Calculated properties

* Na2LaBiO4 (space group C2, #5): r2SCAN+rVV10 magnetic moment 0.00 μB per atom